c-In₂O₃, pair made of an In vacancy and a Sn-on-In substitution (VIn–SnIn) by HSE06 -> pair binding energy (Sn_In• + V_In′′′ ⇌ (Sn_In–V_In)′′, positive = bound) 1.21 eV
alpha-quartz SiO₂ [P3₂21], pair made of a Cu interstitial defect and a Mg-on-Si substitution (Cuᵢ–Mg_Si) by HSE06 (remark: Mg_Si–Cu_i(+1) can rearrange into a lower defect; Mg_Si–Cu_i can rearrange into a lower defect; the host may rearrange around Mg_Si(0)) -> pair binding energy (Mg_Si× + Cuᵢ• ⇌ (Mg_Si–Cuᵢ)•, positive = bound) 2.93 eV
baddeleyite-type HfO₂, pair made of a N interstitial defect and a N interstitial defect (Nᵢ–Nᵢ) by PBE0 (remark: N_i–N_i(+6) may not be converged; N_i can rearrange into a lower defect) -> pair binding energy (Nᵢ••• + Nᵢ••• ⇌ (Nᵢ–Nᵢ)••••••, positive = bound) -1.22 eV
beta-Ga2O3 [C2/m], Cl on O's site next to Hf on Ga's site by r²SCAN -> pair binding energy (Cl_O• + Hf_Ga• ⇌ (Cl_O–Hf_Ga)••, positive = bound) -0.87 eV